DFT results

formula  symmetry  functional  result
Au3GaSi  Cmcm  r2SCAN  ρλ along the worst axis 35.5 ×10⁻¹⁶ Ω m²
Fe3CoP4  Pm  r2SCAN  ρλ along the worst axis 44.7 ×10⁻¹⁶ Ω m²; transport spin polarisation 2 %
LaPt3Ge  #63  r2SCAN  ρλ along the worst axis 30.7 ×10⁻¹⁶ Ω m²
Ti5Sn3As  #193  r2SCAN  ρλ along the worst axis 35.4 ×10⁻¹⁶ Ω m²
LaMgPt2  R-3m  r2SCAN  ρλ along the worst axis 30.1 ×10⁻¹⁶ Ω m²
Ca8Pt3Au2  #65  r2SCAN  ρλ along the worst axis 30.2 ×10⁻¹⁶ Ω m²
Ag6Au3Sn  #11  r2SCAN  ρλ along the worst axis 16.7 ×10⁻¹⁶ Ω m²
Gd2Ag  #139  r2SCAN  ρλ along the worst axis 30.9 ×10⁻¹⁶ Ω m²; transport spin polarisation -32 %
Sc3Mg2Ga4  C2/m  r2SCAN  ρλ along the worst axis 22.1 ×10⁻¹⁶ Ω m²
Ru2VGe  #123  r2SCAN  ρλ along the worst axis 35.5 ×10⁻¹⁶ Ω m²
HfPd8  I4/mmm  r2SCAN  ρλ along the worst axis 10.5 ×10⁻¹⁶ Ω m²
Ti2AgSn  #123  r2SCAN  ρλ along the worst axis 86.6 ×10⁻¹⁶ Ω m²
Ba2MgIn3Sn4  P-4m2  r2SCAN  ρλ along the worst axis 248 ×10⁻¹⁶ Ω m²
CoNi3Ge4  #6  r2SCAN  ρλ along the worst axis 33.6 ×10⁻¹⁶ Ω m²
Ti6CP2  #12  r2SCAN  ρλ along the worst axis 29.8 ×10⁻¹⁶ Ω m²
Ba2Au4AlSn3  #115  r2SCAN  ρλ along the worst axis 25.5 ×10⁻¹⁶ Ω m²